Simulation summary

| Crystal | Symmetry | Method | Result |
|---|---|---|---|
| monoclinic CoNiCu3 | Cm, No. 8 | PET-OMat-S (machine-learned potential) | volume of the unit cell 342.0 Å³; number of formula units Z 6 |
| hexagonal TaNbPd6 | P-6m2, No. 187 | r2SCAN+rVV10 | unit cell volume 120.7 Å³; number of formula units Z 1 |
| monoclinic BiSI | P2_1/m, No. 11 | rVV10 | unit cell volume (Z = 2) 210.0 Å³ |
| tetragonal TaVC2 | P4/mmm, No. 123 | BEEF-vdW | cell volume (Z = 1) 41.13 Å³ |
| rock-salt ScAs | - | PET-MAD-S 1.6 (machine-learned potential) | unit cell volume (8 atoms) 165.0 Å³ |
| hexagonal BaThN2 | P6_3/mmc, No. 194 | r2SCAN+rVV10 | volume of the conventional unit cell 155.5 Å³; number of atoms in the cell 8; volume per atom 19.44 Å³ |
| L12 Ag3Au | - | r²SCAN | unit-cell volume 69.28 Å³; number of atoms in the cell 4 |
| trigonal GaB2N2P | P3m1, No. 156 | rVV10 | volume of the conventional unit cell 132.7 Å³; number of formula units Z 2 |
| trigonal Pd2Ga2Al | P-3m1, No. 164 | PBEsol | unit cell volume (Z = 1) 79.37 Å³ |
| hexagonal Au2In | P6_3/mmc, No. 194 | r²SCAN | conventional cell volume (Z = 2) 114.5 Å³ |
| ZnHfO3 | R-3 | HSE06 | unit cell volume (hexagonal axes, 30 atoms) 348.6 Å³ |
| hexagonal PtZn2Al | P6_3/mmc, No. 194 | OFR2 | cell volume V 122.1 Å³; number of atoms in the cell 8 |